Simulation summary

Ga₂AsP (112) [zincblende (110)]/CuGaSe₂ (110) interface, fit 2 by r²SCAN+rVV10 => work of separation 1.45 J/m², shortest distance across 2.21 Å, interface dipole -0.0703 eV
Sn (101)/TaN (112̄0) [P6̄m2] interface by r²SCAN+rVV10 => work of separation 2.49 J/m², shortest distance across 2.18 Å, contact potential -0.539 eV